[HSE06 + SOC] K4ZnAs2 (R-3m, no. 166), hole transport: highest power factor over relaxation time (300 K) = 17 ×10¹⁰ W/(m K² s), highest power factor over relaxation time (600 K) = 18 ×10¹⁰ W/(m K² s), highest power factor over relaxation time (900 K) = 18 ×10¹⁰ W/(m K² s)
[r2SCAN+rVV10] I4/mmm Ba3In2O6(001) on P4mm BaTiO3(110): work of separation = 0.745 J/m², shortest distance across = 2.53 Å, interface dipole = -0.976 eV
[r2SCAN+rVV10 with HSE06 band edges] RbCdCl3 (Pnma), interstitial Cl, in the growth that favours it most: formation energy with Fermi level at valence band top (charge +1) = 0.67 eV, formation energy with Fermi level at valence band top (charge 0) = 2.52 eV, formation energy with Fermi level at valence band top (charge -1) = 4.69 eV
[r2SCAN+U] CrSnTaO6 (P-31c, no. 163): energy above hull = 177 meV/atom, density = 7.41 g/cm³, formation energy with spin-orbit coupling = -2.392 eV/atom
[r2SCAN+rVV10] FrVS2 (C2/c, no. 15): volume = 30.4 Å³ per atom
[r²SCAN] Th2CoNiSi4 (Amm2, no. 38): field gradient Vzz (Co) = -0.20 ×10²¹ V/m², field gradient's asymmetry (Co) = 0.74, quadrupole coupling size (Co) = 1.98 MHz, highest NQR line (Co) = 0.400 MHz, field gradient Vzz (Ni) = -0.07 ×10²¹ V/m², field gradient's asymmetry (Ni) = 0.37
[r2SCAN+rVV10 shifted to the HSE06 gap] BiIn2GaS6 (C2/c, no. 15): calculated onset above band gap = 0.55 eV, onset of direct absorption at 10 per μm = 2.96 eV, direct absorption at 589 nm = 0.00 per μm, efficiency of an ideal solar cell 0.5 μm thick by direct absorption = 7.4 %
[LDA] Nb8As3P5 (Pmm2, no. 25), point defect Sb_P (site 3 of 5), Sb doping level: 20%: density of states within about 0.4 eV of the Fermi level = 0.358 states/eV per atom
[r²SCAN] LaZrGe (I4/mmm), Bi substituting for Ge, 1 in 10: density of states within about 0.4 eV of the Fermi level = 1.183 states/eV per atom
[r²SCAN] GaP3O9 (P2_1/c, no. 14): electron Frohlich coupling = 2.32, electron polaron binding = 186 meV, electron polaron mass = 0.88 m_e, mean longitudinal polar phonon = 78 meV
[r²SCAN] Sc2RuIr (Fm-3m, no. 225): states at Fermi level with spin-orbit coupling = 0.49 per eV per atom, cohesive energy with spin-orbit coupling = 6.01 eV/atom
[r2SCAN+U] magnesioferrite (MgFe2O4): mean Bader charge (Mg) = 1.75 e, mean Bader charge (Fe) = 1.92 e, mean Bader charge (O) = -1.40 e
[r²SCAN] Ga3SiCN3 (P3m1, no. 156): shear modulus = 132 GPa, Young's modulus = 325 GPa
[r²SCAN] AlTa2O6(0 0 1) slab (P4_2/mnm, no. 136), terminated by half a plane of AlO2, with TaO2 beneath: outer atoms move out from slab middle (Al) = -0.35 Å, outer atoms move out from slab middle (O) = 0.00 Å
[GGA-PBEsol] Ru3Os6Ga3Al3GeSi8 (P-1, no. 2): density = 9.92 g/cm³, energy above competing phases = 21 meV/atom
[r²SCAN] Zn3MnSe4 (I-42m): bulk over shear modulus = 2.48, longitudinal sound speed = 4.34 km/s, transverse sound speed = 2.23 km/s, mean sound speed = 2.49 km/s, Debye temperature = 260 K, minimum lattice thermal conductivity = 0.60 W/(m K)
[r²SCAN] Sr2BN2I (P21/m): electrons per atom (filled shells, B 2p) = 1.5, band centre from the valence band top (filled shells, B 2p) = -2.49 eV, electrons per atom (filled shells, N 2p) = 4.5, band centre from the valence band top (filled shells, N 2p) = -1.72 eV, electrons per atom (filled shells, I 5p) = 5.7, band centre from the valence band top (filled shells, I 5p) = -2.62 eV
[r2SCAN+U+rVV10] Al2TiI4Br4 (C2/m, no. 12): sizes of spin moments (with spin-orbit coupling, Ti) = 1.63 μB
[r2SCAN with HSE06 band edges] SrCuSbOSe2 (P21/m), Se vacancy, site 2e at 0.12 0.25 0.86, in the growth that favours it most (remark: further charges may be stable): formation energy with Fermi level at valence band top (charge +2) = 0.10 eV, formation energy with Fermi level at valence band top (charge +1) = 1.22 eV, formation energy with Fermi level at valence band top (charge 0) = 1.94 eV
[r²SCAN] Ba2YPt4Sn3 (P-4m2): reflectance (450 nm) = 40 %, reflectance (550 nm) = 42 %, reflectance (633 nm) = 56 %, reflectance (650 nm) = 57 %
[r2SCAN+U] CoMnSeO6 (C2/c, no. 15), absolute temperature 300 K: lattice thermal conductivity within one 100 nm grain (a) = 13 W/(m K), lattice thermal conductivity within one 100 nm grain (b) = 14 W/(m K), lattice thermal conductivity within one 100 nm grain (c) = 6.8 W/(m K)
[r²SCAN] Nb13Ru3 (Amm2, no. 38): width of hyperbolic range = 0.00 eV, mean interband ε2 from 800 to 2500 nm = 58
[r2SCAN+U] Ba4Mn3O7(BO3) (Amm2, no. 38): rms displacement along one axis at 0 K (Ba) = 0.034 Å, rms displacement along one axis at 0 K (Mn) = 0.037 Å, rms displacement along one axis at 0 K (B) = 0.057 Å, rms displacement along one axis at 0 K (O) = 0.063 Å
[r²SCAN] SrNiIrSn2 (I-4m2, no. 119): states at the Fermi level per eV per atom of its element (Sr 4d) = 0.36, states at the Fermi level per eV per atom of its element (Ni 3d) = 0.72, states at the Fermi level per eV per atom of its element (Ir 5d) = 0.68, states at the Fermi level per eV per atom of its element (Sn 5s) = 0.041, states at the Fermi level per eV per atom of its element (Sn 5p) = 0.33
[r²SCAN] 2H-SiC(10-10) slab, SiC-terminated, with SiC beneath: surface energy = 2.61 J/m² [measured: SiC (phase not stated): mean surface energy = 2.8 J/m² (ceramic)]
[r2SCAN+rVV10] Sr2NiGe (R3m, no. 160): bulk modulus = 27 GPa
[r²SCAN] Ba2NiRhSn4 (Amm2, no. 38): field gradient Vzz (Ni) = 1.50 ×10²¹ V/m², field gradient's asymmetry (Ni) = 0.07, quadrupole coupling size (Ni) = 5.89 MHz, highest NQR line (Ni) = 2.95 MHz, field gradient Vzz (Rh) = -3.12 ×10²¹ V/m², field gradient's asymmetry (Rh) = 0.13
[GGA-PBEsol] Ga3AlAsBi3 (Pmm2, no. 25): elastic Debye temperature = 205.1 K
[r²SCAN] Fe5Co6Ga (Immm, no. 71): mean Bader basin volume (Fe) = 10.8 Å³, mean Bader basin volume (Co) = 11.9 Å³, mean Bader basin volume (Ga) = 12.1 Å³
[r²SCAN] ScSeS (P-1, no. 2): elastic constant (C44) = 26.1 GPa, elastic constant (C55) = 31.0 GPa, elastic constant (C66) = 37.0 GPa, elastic constant (C14) = -6.8 GPa, elastic constant (C15) = 6.1 GPa, elastic constant (C16) = -1.9 GPa
[GGA-PBEsol] Pd5InAs (P4/mmm, no. 123): resistivity at 300 K of a square wire 8 nm wide = 37.8 μΩ cm
[HSE06] Ti2Mo5Co (Pmmm, no. 47): calculated band gap = 0.00 eV